{"formula": "RbKCa2P2", "sg": "P4mm", "xc": "TPSSh", "volume of the unit cell [Å³]": 195.6, "number of formula units Z": 1}
{"formula": "Sr3Ag4Sn4", "sg": "Immm", "xc": "r²SCAN", "volume of the conventional unit cell (Z = 2) [Å³]": 610.5, "volume per atom [Å³]": 27.75}